Computed values

Calculations on MgHg$_4$Te$_5$ [R3m] with r2SCAN+rVV10 yield a magnetic moment of 0.00 μB per formula unit.

Calculations on RbErZnSe3 [Cmcm] with r2SCAN+rVV10 (remark: 4f moments left out) yield a magnetic moment of 0.00 μB/formula unit.